Simulation summary

* LaAuGa2 (Cmcm): HSEsol+SOC cell volume (Z = 4) 323.2 Å³
* hexagonal ScInS2 (P63/mmc, hexagonal): r2SCAN volume of the conventional unit cell (8 atoms) 180.1 Å³
* tetragonal ZrTi5Co4 (P4/mmm, tetragonal): r2SCAN unit cell volume 146.3 Å³, number of formula units Z 1
* L21 TiPd2Sn: r2SCAN+D3(BJ) unit cell volume 259.8 Å³, number of formula units Z 4